## osmium silicide (OsSi2) (Cmce, #64)
r2SCAN meta-GGA results
incompressibility K: 219 GPa

## potassium sodium aluminum phosphide (K2NaAlP2) (Ibam, #72)
r2SCAN+rVV10 results
incompressibility K: 29.6 GPa

## Ba1 P1 Sb2 (C2/m, #12)
r2SCAN+rVV10 results
incompressibility K: 36.5 GPa

## C1 N2 Zr6 (P-31m, #162)
r2SCAN meta-GGA results
incompressibility K: 150 GPa